First-principles data

We ran r2SCAN+rVV10 on tetragonal As$_{16}$In$_{8}$Mg$_{4}$RuSn$_{3}$ (I$\bar{4}$m2, no. 119) and found that its cell volume (64 atoms) is 1743 Å³.
We ran r²SCAN on orthorhombic HfNi$_{2}$Si (Pnma, no. 62) and found that its unit cell volume (Z = 4) is 213.1 Å³ and its volume per atom is 13.32 Å³.
When monoclinic C$_{7}$H$_{5}$P (Pc, no. 7) is calculated with rVV10, the conventional cell volume is 307.1 Å³ and the number of atoms in the cell is 26.
When rhombohedral BiTe$_{2}$Tl (R$\bar{3}$m, no. 166) is calculated with revPBE+D3, the unit cell volume (hexagonal axes) is 405.1 Å³, the number of atoms in the cell is 12 and the volume per atom is 33.76 Å³.
When cubic Sr (Fm$\bar{3}$m, no. 225) is calculated with SevenNet-l3i5 (machine-learned potential), the cell volume (4 atoms) is 219.2 Å³.
When Al is calculated with PBE, the conventional cell volume (4 atoms) is 65.96 Å³.
When AlCrH2O4 (P3m1, #156) is calculated with r2SCAN+rVV10, the volume of the conventional unit cell is 65.28 Å³ and the number of formula units Z is 1.
When hexagonal BiInO$_{2}$ (P6$_{3}$/mmc, no. 194) is calculated with HSE06, the unit-cell volume is 132.9 Å³ and the number of atoms in the cell is 8.